{"compound": "Zr2IrSi2", "space_group": "C2/m", "method": "r2SCAN meta-GGA", "distance to the convex hull [meV per atom]": 38, "atomisation energy per atom [eV atom⁻¹]": 6.64, "electronic DOS g(E_F) [per eV per atom]": 0.45, "bare Sommerfeld coefficient [mJ/(mol K²)]": 5.25, "ρ [g/cm³]": 8.46, "formation energy with SOC [eV atom⁻¹]": -1.070}